DFT results

MgCdSi2P4 (space group I-4, tetragonal) by r2SCAN → ΔE_f -0.41 eV/atom